Calculated properties

Cu<sub>2</sub>MgGeTe<sub>4</sub> [I-42m, no. 121] by HSE06 hybrid DFT -> unit-cell volume (16 atoms) 458.2 Å³
LiSn<sub>2</sub>Te<sub>3</sub> (lithium tin telluride) [P3<sub>1</sub>12, no. 151] by r2SCAN meta-GGA -> unit-cell volume (Z = 3) 530.1 Å³